{"formula": "LaGaF6", "sg": "Fm-3m", "xc": "DFT-r2SCAN", "calculated minimum direct band gap [eV]": 7.38}
{"formula": "Tl2USb2S6", "sg": "P-1", "xc": "DFT-HSE06", "calculated minimum direct band gap [eV]": 2.41}